Task: estimate the HSE06 result for a Ga₄InAgTe₈(001) slab (C2, #5) (Te termination above AgGa, from the bulk band edges).
Answer: surface ionization energy 5.89 eV

Q: What does HSE06 give for Zn₃Be₂SSe₄ (R3m, #160)?
A: The theoretical band gap is 3.07 eV.

Q: What does HSE06 give for FeCo₃Sr₆O₁₂ (C2, #5) (remark: In HSE06's run a moment on Co fell from 1.80 to 0.01 μB. In many like cases that we examined, a state that kept its moment lay lower in HSE06, so this gap may be a higher state's, and far off)?
A: The sizes of the largest moments within atomic spheres (Fe) is 3.92 μB, the sizes of the largest moments within atomic spheres (Co) is 2.97 μB and the sizes of the largest moments within atomic spheres (O) is 0.20 μB.

Q: What does r2SCAN give for TaSe₄ (P4/mcc, #124)?
A: The mean Bader charge (Ta) is 1.71 e and the mean Bader charge (Se) is -0.43 e.